Calculated properties

formula	symmetry	functional	remark	total magnetic moment per formula unit [μB]
cubic MnRhZn6	Fm-3m, #225	WC	other calculations of this phase find no net moment	2.51
MnFe2Al3	Cmmm	PBEsol	another spin order may be lower	3.20